According to r2SCAN, IrNbTaTi (F-43m) has a states at Fermi level with spin-orbit coupling of 0.68 per eV per atom and a cohesive energy with spin-orbit coupling of 6.76 eV/atom.
According to r2SCAN, Ru5TaTi6 (Immm) has a volume of 15 Å³/atom.
At the PBEsol+DMFT level, VInF6 (Fm-3m) shows a largest lasting moment of a d shell in the paramagnet of 1.966 μB and a largest instantaneous moment of a d shell of 2.078 μB.
According to r2SCAN, AuAgLa (Immm) has a resistivity times mean free path along worst axis of 19.3 ×10⁻¹⁶ Ω m².
At the r2SCAN level, Fe4MnTa5 (P4/mmm) shows a states at the Fermi level of 0.57 per eV per atom.
According to PBEsol, ordered Ga2Se0.5Te2.5 (Imm2) (keeping the Sb4SeTe5 lattice) has a density of states within about 0.2 eV of the Fermi level of 0.491 states/eV per atom.
In the lab, Co(ReO4)2(H2O)4 (phase not stated) shows a density of 3.9 g/cm³. According to r²SCAN+U+rVV10, CoRe2O8·4H2O (P-1) has an energy above hull of 0.0 meV/atom, a density of 4.16 g/cm³ and a formation energy with spin-orbit coupling of -1.392 eV/atom.
According to r2SCAN, K6CuF12 (R-3) has an electron density of states mass of 4.8 m_e, an effective density of conduction states at 300 K of 2.6e+20 per cm³, a distance to the next conduction band of its spin of 0.05 eV, a hole density of states mass of 21 m_e, an effective density of valence states at 300 K of 2.5e+21 per cm³ and a distance to the next valence band of its spin of 0.00 eV.
At the r²SCAN shifted to the HSE06 gap level, Cd3(BO3)(PO4) (Pna21) shows an onset of direct absorption at 1 per μm of 4.91 eV, a calculated onset above band gap of 1.00 eV, an onset of direct absorption at 10 per μm of 5.99 eV, a direct absorption at 589 nm of 0.00 per μm and an efficiency of an ideal solar cell 0.5 μm thick by direct absorption of 0.0 %.
At the HSE06 with spin–orbit coupling level, electrons as charge carriers in chalcopyrite AlAgTe2 shows a Seebeck coefficient at 600 K (doping 1e+18 per cm³) of -339 μV/K, a Seebeck coefficient at 600 K (doping 1e+19 per cm³) of -159 μV/K and a Seebeck coefficient at 600 K (doping 1e+20 per cm³) of -71 μV/K.
According to r2SCAN, Sc3ZrRu (C2/m) has a permittivity at 633 nm (ε1) of 0.72 and a permittivity at 633 nm (ε2) of 20.
According to r2SCAN, ordered BaGa1.5Al2.5 (Ibam) has a colour CIELAB (L*) of 82, a colour CIELAB (a*) of -2, a colour CIELAB (b*) of -3 and a colour CIELAB (C*) of 3.
At the r²SCAN+U level, Fe3V2P6O24Te (P1) shows a mean Bader basin volume (Fe) of 7.6 Å³, a mean Bader basin volume (V) of 10.2 Å³, a mean Bader basin volume (P) of 2.8 Å³, a mean Bader basin volume (O) of 14.9 Å³ and a mean Bader basin volume (Te) of 14.6 Å³.
According to r²SCAN+rVV10, ordered SeI0.5Br0.5 (C2/c) has a mean Bader basin volume (Se) of 29.5 Å³, a mean Bader basin volume (I) of 45.1 Å³ and a mean Bader basin volume (Br) of 36.7 Å³.
According to r2SCAN, Al3Ir2Mg2 (C2/m) has a field gradient Vzz (Mg) of -2.33 ×10²¹ V/m², a field gradient's asymmetry (Mg) of 0.28, a quadrupole coupling size (Mg) of 11.2 MHz and a highest NQR line (Mg) of 3.32 MHz.
At the r2SCAN level, Pt3MgB (R-3m) shows a unscreened plasma energy of free electrons of 4.43 eV, a least unscreened plasma energy over polarisations of 3.47 eV, a lowest plasmon of 16.59 eV, a plasmonic quality −ε1/ε2 at 633 nm of 0.01, a sunlight absorbed by an opaque piece of 41 % and a daylight through a 10 nm film of 23 %.